Calculations on NdSBr (P2₁/c) with r2SCAN+rVV10 (remark: 4f levels left out) yield an energy above hull (E_hull) of 0.0 meV atom⁻¹ and a mass density of 5.06 g/cm³. As measured, it has a density of 5.1 g/cm³ (monoclinic, X-ray density). Calculations on Li2BaZrF8 (I-4) with r2SCAN meta-GGA yield an energy above hull (E_hull) of 51 meV atom⁻¹, an energy of cohesion of 5.29 eV/atom and a mass density of 4.17 g/cm³. With r2SCAN+U, we obtain for magnesium manganite (I4₁/a) an energy above hull (E_hull) of 18 meV atom⁻¹ and a mass density of 4.35 g/cm³. Calculations on InSbF₆ (C2/m) with r2SCAN meta-GGA yield an energy above hull (E_hull) of 97 meV atom⁻¹, an energy of cohesion of 3.82 eV/atom, a mass density of 4.06 g/cm³ and a formation energy with SOC of -2.537 eV/atom. Calculations on sodium neptunium plutonium sulfide (Na₂NpPuS₄) (P2/m) with r2SCAN meta-GGA yield an energy above hull (E_hull) of 0.0 meV atom⁻¹, an energy of cohesion of 4.64 eV/atom, a mass density of 5.68 g/cm³ and a formation energy with SOC of -1.891 eV/atom. With r2SCAN+rVV10, we obtain for C₁₇H₁₅BrO₂S (P1̄) an energy above hull (E_hull) of 201 meV atom⁻¹, an energy of cohesion of 4.99 eV/atom and a mass density of 1.70 g/cm³. With r2SCAN+rVV10, we obtain for Tl₅Te₂I (I4/mcm) an energy above hull (E_hull) of 0.0 meV atom⁻¹, an energy of cohesion of 2.73 eV/atom, a mass density of 8.49 g/cm³ and a formation energy with SOC of -0.388 eV/atom. Experimentally, it has a formation enthalpy of -301.1 kJ/mol (298 K, EMF). Calculations on the Rb-In-Pb compound Rb₅InPb₈ (R3̄m) with r2SCAN meta-GGA yield an energy above hull (E_hull) of 0.0 meV atom⁻¹, an energy of cohesion of 2.37 eV/atom, a mass density of 6.48 g/cm³ and a formation energy with SOC of -0.347 eV/atom. With r2SCAN+U, we obtain for RbUCl6 (R-3m) an energy above hull (E_hull) of 6 meV atom⁻¹ and a mass density of 3.45 g/cm³. Calculations on cesium scandium bromide (Cs₃Sc₂Br₉) (P6₃/mmc) with r2SCAN+rVV10 yield an energy above hull (E_hull) of 0.0 meV atom⁻¹, an energy of cohesion of 3.80 eV/atom and a mass density of 4.20 g/cm³. With r2SCAN+rVV10, we obtain for calcium bismuth oxide (Ca₄Bi₂O) (I4/mmm) an energy above hull (E_hull) of 0.0 meV atom⁻¹, an energy of cohesion of 4.16 eV/atom, a mass density of 5.40 g/cm³ and a formation energy with SOC of -1.735 eV/atom. Calculations on rubidium copper thorium telluride (Rb₂Cu₂ThTe₄) (C2/m) with r2SCAN+rVV10 yield an energy above hull (E_hull) of 2 meV atom⁻¹, an energy of cohesion of 3.93 eV/atom, a mass density of 6.01 g/cm³ and a formation energy with SOC of -1.005 eV/atom. With r2SCAN+rVV10, we obtain for cesium calcium cadmium selenide (Cs₂CaCd₂Se₄) (C2/m) an energy above hull (E_hull) of 7 meV atom⁻¹, an energy of cohesion of 3.30 eV/atom and a mass density of 4.96 g/cm³. Calculations on magnesium molybdenum sulfide (MgMo₃S₄) (P1̄) with r2SCAN meta-GGA yield an energy above hull (E_hull) of 0.0 meV atom⁻¹, an energy of cohesion of 4.79 eV/atom and a mass density of 5.15 g/cm³. Calculations on LiTlCd2Br6 (C2/c) with r2SCAN+rVV10 yield an energy above hull (E_hull) of 100 meV atom⁻¹, an energy of cohesion of 2.63 eV/atom, a mass density of 4.64 g/cm³ and a formation energy with SOC of -1.058 eV/atom. Calculations on cesium indium oxide (CsInO₂) (Pna2₁) with r2SCAN meta-GGA yield an energy above hull (E_hull) of 9 meV atom⁻¹, an energy of cohesion of 3.86 eV/atom and a mass density of 5.42 g/cm³. Calculations on tin niobate (R3m) with r2SCAN meta-GGA yield an energy above hull (E_hull) of 30 meV atom⁻¹, an energy of cohesion of 6.24 eV/atom, a mass density of 5.32 g/cm³ and a formation energy with SOC of -2.553 eV/atom. Calculations on the Li-Ti-Pd-Ga compound LiTiPdGa (F4̄3m) with r2SCAN meta-GGA yield an energy above hull (E_hull) of 0.0 meV atom⁻¹, an energy of cohesion of 3.90 eV/atom and a mass density of 6.78 g/cm³. With r2SCAN meta-GGA, we obtain for Ca4Ta2O9 (P21/c) an energy above hull (E_hull) of 0.0 meV atom⁻¹, an energy of cohesion of 6.66 eV/atom, a mass density of 5.79 g/cm³ and a formation energy with SOC of -3.341 eV/atom. Calculations on Cs2K2ZnBi2 (R-3m) with r2SCAN+rVV10 yield an energy above hull (E_hull) of 20 meV atom⁻¹, an energy of cohesion of 1.93 eV/atom, a mass density of 4.09 g/cm³ and a formation energy with SOC of -0.470 eV/atom. With r2SCAN+rVV10, we obtain for rubidium europium bromide (Rb₂EuBr₅) (Pnma) an energy above hull (E_hull) of 0.0 meV atom⁻¹, an energy of cohesion of 3.41 eV/atom and a mass density of 4.52 g/cm³. With r2SCAN+U, we obtain for ZnCr₂O(PO₄)₂ (Pnma) an energy above hull (E_hull) of 49 meV atom⁻¹ and a mass density of 4.02 g/cm³. With r2SCAN+rVV10, we obtain for C₅H₁₆ClN₂O₄PPd (P1̄) an energy above hull (E_hull) of 131 meV atom⁻¹, an energy of cohesion of 4.13 eV/atom and a mass density of 2.04 g/cm³. With r2SCAN meta-GGA, we obtain for Ca₂RuSbO₆ (P2₁/c) an energy above hull (E_hull) of 62 meV atom⁻¹, an energy of cohesion of 5.18 eV/atom, a mass density of 5.60 g/cm³ and a formation energy with SOC of -2.172 eV/atom.